Simulation summary

A C-on-N substitution (C_N) in Ba3NF3 (P21/m) was studied in DD-RSH-CAM, where its transition level above valence band (+1/0) equals 1.86 eV, its transition level below conduction band (+1/0) equals 1.61 eV, its transition level above valence band (0/-1) equals 2.59 eV and its transition level below conduction band (0/-1) equals 0.88 eV.
Within HSE06, a H interstitial defect (H_i) in IrSbTe (P213) is found to have a transition level above valence band (+1/0) of 1.23 eV and a transition level below conduction band (+1/0) of 0.03 eV.
A Br-on-Se substitution (Br_Se) in Sb4(P2Se6)3 (P21/c) (site 4e at 0.43 0.14 0.38) was studied in HSE06, where its transition level above valence band (+1/-1) equals 1.35 eV and its transition level below conduction band (+1/-1) equals 0.72 eV.
Within HSE06, a Si-on-Al substitution (Si_Al) in cubic AlP (remark: further charges may be stable) is found to have a transition level above valence band (+1/0) of 2.24 eV and a transition level below conduction band (+1/0) of 0.05 eV.
Within r2SCAN with HSE06 band edges, a H vacancy defect (Vac_H) in RbH2PO2 (Pnma) (site 4c at -0.02 0.25 0.55) (remark: From another starting structure this defect rearranged the whole cell, so a lower form exists, its energies are upper limits, and its levels may be wrong) is found to have a transition level above valence band (+1/0) of 2.25 eV, a transition level below conduction band (+1/0) of 4.53 eV, a transition level above valence band (0/-1) of 4.34 eV and a transition level below conduction band (0/-1) of 2.44 eV.
Within r2SCAN, a K interstitial defect (K_i) in melt-quenched amorphous SiNO (atomic ratio Si:N:O = 40:40:20) (mean over sites) (remark: the same calculation in HSE06 failed its lab check in oxides; a learned potential made the glass) is found to have a transition level above valence band (+1/0) of 2.85 eV.
Within HSE06, the complex formed by a Na-on-Ca substitution and an O-on-F substitution (Na_Ca–O_F) in cubic CaF2 (remark: the host may rearrange around Na_Ca–O_F(+1)) is found to have a transition level above valence band (+2/+1) of 0.78 eV and a transition level below conduction band (+2/+1) of 8.68 eV.
A Se vacancy defect (Vac_Se) in AgBi2Se3Cl (P21/m) (site 2e at 0.69 0.25 0.59) was studied in r2SCAN+rVV10 with HSE06 band edges (remark: further charges may be stable), where its transition level above valence band (+2/0) equals 0.62 eV and its transition level below conduction band (+2/0) equals 0.49 eV.
Within HSE06, a S-on-F substitution (S_F) in rhombohedral YOF (R-3m) (remark: further charges may be stable) is found to have a transition level above valence band (+1/-1) of 2.48 eV and a transition level below conduction band (+1/-1) of 4.16 eV.
Sn vacancy in Zn2SnSe4 (I-4) was studied in r2SCAN+rVV10 with HSE06 band edges (remark: further charges may be stable), where its transition level above valence band (-1/-2) equals 1.40 eV and its transition level below conduction band (-1/-2) equals 0.37 eV.
Within HSE06, P on the In site (P_In) in InAlP2 (P-4m2) is found to have a transition level above valence band (+2/+1) of 1.08 eV, a transition level below conduction band (+2/+1) of 1.19 eV, a transition level above valence band (+1/0) of 1.35 eV, a transition level below conduction band (+1/0) of 0.92 eV, a transition level above valence band (0/-1) of 1.79 eV and a transition level below conduction band (0/-1) of 0.48 eV.
A Li-on-Zn substitution (Li_Zn) in orthorhombic ZnSiN2 (Pna21) was studied in HSE06 (remark: further charges may be stable), where its transition level above valence band (0/-1) equals 0.59 eV and its transition level below conduction band (0/-1) equals 4.24 eV.
Within HSE06, N on O's site in La3Ga5SnO14 (P321) (site 6g at 0.08 0.23 0.76) (remark: By its imaginary polar vibration the perfect crystal would distort at 0 K, and these numbers are for the undistorted form) is found to have a transition level above valence band (+3/+2) of 1.24 eV, a transition level below conduction band (+3/+2) of 3.93 eV, a transition level above valence band (0/-1) of 2.36 eV and a transition level below conduction band (0/-1) of 2.82 eV.
A H interstitial defect (H_i) in BaZr(BO3)2 (R-3) was studied in r2SCAN with HSE06 band edges, where its transition level above valence band (+1/-1) equals 3.58 eV and its transition level below conduction band (+1/-1) equals 2.48 eV.
Within r2SCAN+rVV10 with HSE06 band edges, a Ba-on-Cs substitution (Ba_Cs) in Cs2Rb3Br5 (C2/m) is found to have a transition level above valence band (+1/0) of 4.99 eV and a transition level below conduction band (+1/0) of 0.21 eV.
Within DD-RSH-CAM, S on the O site (S_O) in K3VO3S (P21/m) (site 2e at 0.69 0.25 0.52) is found to have a transition level above valence band (+2/0) of 1.60 eV and a transition level below conduction band (+2/0) of 4.81 eV.
Within r2SCAN with HSE06 band edges, a F self-interstitial (F_i) in Ba3AlF9 (Pnma) is found to have a transition level above valence band (+1/0) of 0.80 eV, a transition level below conduction band (+1/0) of 8.15 eV, a transition level above valence band (0/-1) of 2.23 eV and a transition level below conduction band (0/-1) of 6.72 eV.
Within HSE06, a Gd-on-Cd substitution (Gd_Cd) in CdIn4P4Se (R3m) (remark: 4f levels left out) is found to have a transition level above valence band (+1/0) of 1.25 eV and a transition level below conduction band (+1/0) of 0.00 eV.
An As-on-Ge substitution (As_Ge) in GeS2 (I-42d) was studied in DD-RSH-CAM, where its transition level above valence band (+1/0) equals 2.42 eV, its transition level below conduction band (+1/0) equals 2.01 eV, its transition level above valence band (0/-1) equals 2.45 eV and its transition level below conduction band (0/-1) equals 1.97 eV.
A Sb self-interstitial (Sb_i) in Li3DySb2 (P-3m1) was studied in r2SCAN with HSE06 band edges (remark: further charges may be stable; 4f levels left out), where its transition level above valence band (0/-1) equals 0.01 eV and its transition level below conduction band (0/-1) equals 0.12 eV.
Within r2SCAN, the complex formed by an Al-on-Ge substitution and a Hf-on-Ge substitution (Al_Ge–Hf_Ge) in alpha-quartz GeO2 (P3121) (remark: the host may rearrange around Al_Ge–Hf_Ge(+1)) is found to have a transition level above valence band (+1/0) of -0.09 eV.
Within HSE06, an Al-on-Ge substitution (Al_Ge) in ZnInGeAs3 (Cm) is found to have a transition level above valence band (0/-1) of 0.05 eV and a transition level below conduction band (0/-1) of 0.26 eV.
A Cl-on-O substitution (Cl_O) in pseudobrookite MgTi2O5 (site 8f at 0 0.05 0.11) was studied in r2SCAN with HSE06 band edges (remark: further charges may be stable), where its transition level above valence band (+1/0) equals 3.97 eV and its transition level below conduction band (+1/0) equals 0.52 eV.
Within HSE06, a La-on-Hg substitution (La_Hg) in HgCdTeSe (R3m) is found to have a transition level above valence band (+1/0) of 0.40 eV and a transition level below conduction band (+1/0) of 0.00 eV.
Within r2SCAN, Y on In's site in amorphous In2O3 (mean over sites) (remark: the same calculation in HSE06 failed its lab check; a learned potential made the glass) is found to have a transition level above valence band (+1/0) of 0.07 eV.
Within r2SCAN with HSE06 band edges, a Ge-on-Si substitution (Ge_Si) in α-Si3N4 (P31c) (site 6c at 0.08 0.51 0) is found to have a transition level above valence band (0/-2) of 4.95 eV and a transition level below conduction band (0/-2) of 1.18 eV.
A N-on-Se substitution (N_Se) in La3CuGeSe7 (P63) (site 6c at 0.1 0.58 0.26) was studied in HSE06, where its transition level above valence band (+1/-1) equals 0.47 eV and its transition level below conduction band (+1/-1) equals 1.68 eV.
Within r2SCAN with HSE06 band edges, interstitial H in LiC2O2 (C2/m) is found to have a transition level above valence band (+1/-1) of 2.05 eV and a transition level below conduction band (+1/-1) of 1.65 eV.
Within r2SCAN with HSE06 band edges, S on N's site in Rb2Pt(CN)4 (Imma) (site 8g at 0.25 0.53 0.25) is found to have a transition level above valence band (+1/0) of 2.01 eV and a transition level below conduction band (+1/0) of 1.48 eV.
Within HSE06, a Rh-on-C substitution (Rh_C) in 4H-SiC (site 2a at 0 0 0.19) is found to have a transition level above valence band (+1/0) of 2.50 eV, a transition level below conduction band (+1/0) of 0.65 eV, a transition level above valence band (0/-1) of 2.61 eV and a transition level below conduction band (0/-1) of 0.53 eV.
Within r2SCAN+rVV10 with HSE06 band edges, interstitial H in SrCaMgSbAs (Cmc21) is found to have a transition level above valence band (+1/-1) of 0.55 eV and a transition level below conduction band (+1/-1) of 1.01 eV.
A S-on-N substitution (S_N) in Hf3N4 (C2/m) (site 4i at 0.15 0 0.34) was studied in HSE06 (remark: further charges may be stable), where its transition level above valence band (+1/0) equals 1.89 eV and its transition level below conduction band (+1/0) equals 0.00 eV.